First-principles data

Compound  Symmetry  Functional  Remark  300 K thermoelectric power (TEP) without doping [uV/K]  600 K thermoelectric power (TEP) without doping [uV/K]  900 K thermoelectric power (TEP) without doping [uV/K]
cubic CaPd3O4  Pm-3n  r²SCAN+SOC  The undoped crystal's own electrons and holes change the coefficient by 10 μV/K or more up to 10²⁰ per cm³ at 300 K, up to 10²¹ at 600 K and up to 10²¹ at 900 K, and the second set's often at heavier doping and lower temperature too. Those values, of which some even have their sign reversed, hang on the overlap, and on giving electrons and holes the same relaxation time. r2SCAN can close a real gap  -9  19  26